BaRhSb (P213) by r2SCAN+rVV10 -> C11 86.3 GPa, C12 53.8 GPa, C44 21.6 GPa
Fe1 Ir2 (C2/m) by r2SCAN -> C11 489 GPa, C12 206 GPa, C13 149 GPa, C22 421 GPa, C23 219 GPa, C33 469 GPa
In4 Pt1 Zn1 (P4/mmm) by r2SCAN -> C11 114 GPa, C12 55.7 GPa, C13 53.3 GPa, C33 98.4 GPa, C44 35.3 GPa, C66 26.6 GPa
Ca2PdSi3 (P6/mmm) by r2SCAN -> C11 198 GPa, C12 62.5 GPa, C13 31.0 GPa, C33 95.2 GPa, C44 38.2 GPa
Co7 H4 O24 P6 (P-1) by r2SCAN+U -> C24 0.8 GPa, C25 -4.0 GPa, C26 0.6 GPa, C34 -4.1 GPa, C35 -13.1 GPa, C36 -1.0 GPa
B2 Cu1 Mg2 Ni5 (P4/mbm) by r2SCAN -> C11 207 GPa, C12 141 GPa, C13 139 GPa, C33 262 GPa, C44 119 GPa, C66 72.9 GPa
Mn2 Se4 Ti1 (Cm) by r2SCAN -> C44 28.1 GPa, C55 28.6 GPa, C66 22.0 GPa, C15 1.3 GPa, C25 -0.6 GPa, C35 -2.5 GPa
SrCa3La2Sb2O12 (P1) by r2SCAN -> C11 220 GPa, C12 107 GPa, C13 85.8 GPa, C22 217 GPa, C23 80.3 GPa, C33 219 GPa
Pt1 Ta2 Ti1 (Ama2) by r2SCAN -> C44 159 GPa, C55 94.7 GPa, C66 94.2 GPa
Nb1 O4 V1 (I4₁md) by r2SCAN+U -> C11 471 GPa, C12 32.4 GPa, C13 152 GPa, C33 379 GPa, C44 89.2 GPa, C66 45.8 GPa
C₁₂H₁₀Br₃N₂Sb (P-1) by r2SCAN+rVV10 -> C45 -0.3 GPa, C46 -0.2 GPa, C56 1.1 GPa
Cl1 Cs3 O1 (Pnma) by r2SCAN+rVV10 -> C11 25.3 GPa, C12 17.5 GPa, C13 13.9 GPa, C22 28.0 GPa, C23 13.7 GPa, C33 29.9 GPa
ordered La₃PTe₁.₅Se₀.₅ (C2/m) by r2SCAN+rVV10 -> C11 154 GPa, C12 21.4 GPa, C13 28.9 GPa, C22 115 GPa, C23 65.6 GPa, C33 108 GPa
Mn1 P1 S3 (C2/m) by r2SCAN+rVV10 -> C46 -1.4 GPa
Ge1 Mo1 O4 (I4₁md) by r2SCAN+U -> C11 490 GPa, C12 36.1 GPa, C13 167 GPa, C33 529 GPa, C44 94.3 GPa, C66 52.4 GPa
MgZr5Ru6 (Immm) by r2SCAN -> C44 72.5 GPa, C55 116 GPa, C66 73.2 GPa
C28H34 (P-1) by r2SCAN+rVV10 -> C11 13.5 GPa, C12 9.2 GPa, C13 11.2 GPa, C22 19.2 GPa, C23 13.4 GPa, C33 16.4 GPa
As2 Mn1 O7 Zn1 (P2₁/c) by r2SCAN+U -> C46 -13.6 GPa
Ca3 Ga4 (Immm) by r2SCAN -> C44 38.3 GPa, C55 29.0 GPa, C66 34.7 GPa
Ge1 Se3 Si1 (C2/m) by r2SCAN+rVV10 -> C44 14.0 GPa, C55 16.8 GPa, C66 10.9 GPa, C15 2.4 GPa, C25 -8.3 GPa, C35 0.3 GPa
Co1 Ir7 (Fm-3m) by r2SCAN -> C11 567 GPa, C12 240 GPa, C44 254 GPa
Au1 Ba2 Ir1 (P2₁/m) by r2SCAN -> C46 1.3 GPa
B1 Pd4 Sr1 (P6/mmm) by r2SCAN -> C11 194 GPa, C12 92.1 GPa, C13 79.2 GPa, C33 232 GPa, C44 38.1 GPa
Zr3NiIr2Ga2Al (Amm2) by r2SCAN -> C44 77.8 GPa, C55 101 GPa, C66 99.6 GPa
Sb2Se3 (C2/m) by r2SCAN+rVV10 -> C46 4.0 GPa
Ni5 Sc4 Y1 (P4/mmm) by r2SCAN -> C11 174 GPa, C12 81.7 GPa, C13 72.7 GPa, C33 191 GPa, C44 42.6 GPa, C66 47.2 GPa
Ba2 O3 Sr1 (Fddd) by r2SCAN -> C11 135 GPa, C12 48.5 GPa, C13 55.3 GPa, C22 144 GPa, C23 48.0 GPa, C33 134 GPa
Au4 Ba3 Mg2 (C2/m) by r2SCAN -> C46 0.5 GPa
Ge1 S2 Te1 Y4 (P2/m) by r2SCAN -> C44 61.9 GPa, C55 62.6 GPa, C66 52.2 GPa, C15 -19.6 GPa, C25 19.2 GPa, C35 4.6 GPa
Eu1 K1 P1 S4 (Pnma) by r2SCAN+rVV10 -> C11 40.6 GPa, C12 12.7 GPa, C13 18.9 GPa, C22 59.9 GPa, C23 12.6 GPa, C33 29.4 GPa
YSc2Ni4Si4 (Immm) by r2SCAN -> C44 91.4 GPa, C55 101 GPa, C66 112 GPa
Ir1 Ru5 Ti6 (Immm) by r2SCAN -> C44 98.9 GPa, C55 160 GPa, C66 98.8 GPa